Simulation summary

Crystal & Symmetry & Functional & Result \\
\hline
ThPt6B2 & P6/mmm & r2SCAN & conventional cell volume 150.9 Å³; number of atoms in the cell 9; volume per atom 16.77 Å³ \\
Li2CdGeS4 & Pmn21 & rev-vdW-DF2 & cell volume V 340.2 Å³; number of atoms in the cell 16 \\
MgCoH3 & R-3c & r2SCAN & volume of the unit cell (hexagonal axes, 30 atoms) 216.3 Å³; volume per atom 7.210 Å³ \\
TlHgAs$_3$S$_6$ & P2$_1$/c, No. 14 & r2SCAN & volume of the conventional unit cell 1160 Å³; number of atoms in the cell 44; volume per atom 26.37 Å³ \\
HfV$_3$S$_3$Se$_5$ & P3m1, No. 156 & rVV10 & cell volume 253.3 Å³; number of atoms in the cell 12 \\
rock-salt LuTe & Fm-3m & PBE+D3(BJ) & conventional cell volume 213.5 Å³; number of formula units Z 4; volume per atom 26.69 Å³ \\
monoclinic gallium sesquioxide & - & r2SCAN & volume of the conventional unit cell 211.9 Å³; number of formula units Z 4 \\
Ni-Cu-Zn compound NiCu$_2$Zn & Fm-3m, No. 225 & WC & unit cell volume (16 atoms) 185.2 Å³ \\